Computed values

At the r²SCAN and r²SCAN+rVV10 level, InAlTe3 (indium aluminum telluride) [Cc, #9] shows a maximum polar-mode LO frequency ω_LO of 362 cm-1.